Calculated properties

crystal & symmetry & system & theory & remark & result \\
\hline
Mg2Y3Ga & P-3m1, no. 164 & - & SevenNet-l3i5 (machine-learned potential) & without LO-TO splitting & maximum zone-center phonon frequency (no LO-TO splitting) 198 1/cm \\
Nb6W5Mn & Immm, no. 71 & - & r2SCAN & - & absolute local spin moment on Mn including SOC 3.08 μB \\
ML HfS2 contacted by RuAl(110) & - & - & r2SCAN+rVV10 & the sheet didn't stay whole & unrelaxed work of adhesion 1.867 J m⁻²; interlayer spacing at the contact 2.102 Å; contact work function 4.817 eV; change in vacuum level upon adsorption of the 2D material 0.236 eV \\
Ti(0001) on YOF(0001) (rhombohedral oxyfluoride structure) & - & - & r2SCAN+rVV10 & this method failed a lab check: a work of adhesion's change between two substrates & work of separation 1.03 J m⁻²; adhesion work (no more than twice the surface energy of the metal) 1.03 J m⁻²; contact angle 125 deg \\
C11H17NS3 & P1, no. 1 & - & HSE06+D3 & doubtful & reciprocal of the direction-averaged inverse hole effective mass 4.316 mₑ \\
Sr4Ca3MnO8 & R-3m, no. 166 & - & r2SCAN+U & - & rms atomic displacement of strontium per Cartesian direction at 298 K 0.076 Å; rms atomic displacement of calcium per Cartesian direction at 298 K 0.078 Å; rms atomic displacement of manganese per Cartesian direction at 298 K 0.161 Å; rms atomic displacement of oxygen per Cartesian direction at 298 K 0.094 Å \\
Ba2NCl & R-3m, no. 166 & - & r2SCAN and r2SCAN+rVV10 & - & clamped-ion dielectric permittivity ε(∞) 4.73; ionic permittivity 30.2; refractive index (RI) 2.18; birefringence δ 0.160; optical reflectivity at photon energies below Eg 0.137; electronic polarisability 14.4 Å³ per formula unit \\
CuIn3P2Te2 & P-4m2, no. 115 & electrons & HSE06 + spin-orbit coupling & - & largest ratio of power factor to scattering time at 300 K 2.4 ×10¹⁰ W/(m K² s); largest ratio of power factor to scattering time at 600 K 9.4 ×10¹⁰ W/(m K² s); largest ratio of power factor to scattering time at 900 K 22 ×10¹⁰ W/(m K² s) \\